DFT results

| formula | symmetry | method | result |
|---|---|---|---|
| monoclinic Ag2CO3 | - | HSE06 hybrid DFT | volume of the unit cell (Z = 2) 164.4 Å³ |
| Ti2Ag | I4/mmm | EAM (force field) | unit cell volume 107.4 Å³; number of atoms in the cell 6 |
| BaPbFe4O8 | #44 | PBE+U | volume of the unit cell 439.6 Å³; number of atoms in the cell 28; volume per atom 15.70 Å³ |
| KNaAg2Se2 | P-3m1 | r²SCAN+rVV10 | unit-cell volume 142.4 Å³; number of formula units Z 1 |
| rocksalt HfC | #225 | GGA-PBE | volume of the unit cell 100.7 Å³; number of formula units Z 4; volume per atom 12.59 Å³ |
| A15 Nb3Ge | - | WC | cell volume V 133.3 Å³; number of atoms in the cell 8 |
| Pb2SBr2 | #166 | rVV10 | cell volume V (hexagonal axes) 479.0 Å³; number of atoms in the cell 15; volume per atom 31.93 Å³ |
| ilmenite-type ZnGeO3 | - | MACE-MPA-0 (machine-learned potential) | cell volume (hexagonal axes, 30 atoms) 310.0 Å³ |
| NaCl-type SnS | - | SevenNet-l3i5 (machine-learned potential) | conventional cell volume 199.7 Å³; number of formula units Z 4 |
| CuI2Br4 | #1 | r²SCAN+rVV10 | unit cell volume (7 atoms) 218.0 Å³ |
| SnZn4S3Se2 | R3m | PET-MAD-S 1.6+D3(BJ) (machine-learned potential) | unit cell volume (hexagonal axes) 679.9 Å³; number of formula units Z 3; volume per atom 22.66 Å³ |
| tetragonal perovskite BaTiO3 | - | PBE+U | conventional cell volume 66.99 Å³; number of formula units Z 1; volume per atom 13.40 Å³ |
| B4 ZnO | - | optB86b-vdW | volume of the unit cell (4 atoms) 48.08 Å³; volume per atom 12.02 Å³ |
| ZnHgSSe | #156 | GGA-PBEsol | unit cell volume 95.26 Å³; number of atoms in the cell 4 |
| SiGe | #6 | PET-MAD-S 1.6 (machine-learned potential) | cell volume V (12 atoms) 256.8 Å³ |
| CuCoTiSe4 | #74 | PET-OMat-S (machine-learned potential) | unit cell volume 548.7 Å³; number of atoms in the cell 28 |